Computed values

C6ClI2N3O6 (space group #5) was studied in rVV10, where its average electron effective mass equals 5.12 m_0.
Within r2SCAN+rVV10, tetragonal magnesium silicon arsenide (110) on tetragonal silver indium sulfide (110) (remark: this method missed its lab check) is found to have a valence band offset ΔEv (positive if lower in the substrate) of 0.24 eV and a conduction band offset ΔEc (positive if lower in the substrate) of 0.89 eV.
Within DFT (PBEsol), ZrNb3C2N2 (space group P4/mmm) (on the lattice of TiNb3C2N2) is found to have a N(E) within ~0.2 eV of EF of 0.346 states/eV per atom.
Cs2RbOCl (space group Cmcm) was studied in HSE06 hybrid DFT, where its computed direct band gap equals 2.53 eV and its computed Eg^SOC equals 2.45 eV.
Within r2SCAN+rVV10, BiCdI (space group #11) is found to have an energy above the hull (EAH) of 41 meV atom⁻¹, a cohesion energy of 2.09 eV atom⁻¹, a density of 6.96 g/cm3 and a DFT+SOC formation energy of -0.291 eV atom⁻¹.
Within PBEsol+U, spinel zinc thiochromite (space group #227) is found to have a wavenumber of the highest-lying longitudinal polar phonon of 391 cm^-1.
Within r2SCAN+SOC, HfMoN (space group P4/nmm) is found to have a N(E) within ~0.2 eV of EF of 0.364 states/eV per atom.
Within r2SCAN meta-GGA, V4Cr3Fe (space group P4/mmm) is found to have a Curie temperature TC of 1510 K, a magnetic ordering temperature in the mean-field approximation of 2150 K, a paramagnetic Curie temperature θp of -4960 K and a width of the magnon spectrum of 728 meV.
In8SnBi2 (space group #71) was studied in r2SCAN meta-GGA, where its Fermi-level DOS including spin-orbit effects equals 0.39 per eV per atom.
BaEuMgSb2 (space group #36) was studied in r2SCAN+rVV10, where its magnetization M equals 1.4 μ_B/atom.
Within r2SCAN+rVV10, RbSrLaBr6 (space group P-31c) is found to have an electron density-of-states effective mass of 40 m_0, a 300 K effective density of conduction-band states NC of 6.5e+21 per cm³, an energy difference between the first and second conduction bands of 0.00 eV, an effective mass of a hole (m*h) of 5.0 m_0, an effective hole mass for density of states calculations of 10 m_0 and an effective valence band density of states (300 K) of 8.5e+20 per cm³.
rhombohedral strontium nitride bromide (10-14) on hexagonal molybdenum diselenide (0001), lattice match 2 was studied in r2SCAN+rVV10 with HSE06 band edges, where its valence band offset ΔEv (positive if lower in the substrate) equals 0.483 eV and its conduction band offset ΔEc (positive if lower in the substrate) equals 1.96 eV.
Within r2SCAN meta-GGA, a ScSn2 contact on silicon(100) is found to have a specific interfacial energy of 0.64 J/m2.
Within r2SCAN with HSE06 band edges, interstitial Ga in Ga7BN8 (space group Cm) (remark: further charges may be stable) is found to have an E_ZPL (hole capture, initial charge +2) of 2.55 eV, a relaxation energy for hole capture in charge state +2 of 1.12 eV, an average phonon energy for hole capture in charge state +2 of 84 meV, a lower limit of the Huang-Rhys parameter for hole capture at q = +2 of 13.3, a classical hole capture barrier from the configuration coordinate diagram (initial charge +2) of 0.46 eV and an emission peak energy for radiative hole capture in charge state +2 of 1.43 eV.
Within r2SCAN meta-GGA, Ca3Au8Al3 (space group #12) is found to have a Fermi-level DOS including spin-orbit effects of 0.35 per eV per atom.
Within r2SCAN with spin–orbit coupling, holes in CaMg(AsO4)F (space group #15) (remark: The holes are so heavy that they may hop rather than move in bands, which the calculation assumes) is found to have a (S²σ/τ)_max at room temperature of 13 ×10¹⁰ W/(m K² s), a (S²σ/τ)_max at T = 600 K of 21 ×10¹⁰ W/(m K² s) and a (S²σ/τ)_max at T = 900 K of 21 ×10¹⁰ W/(m K² s).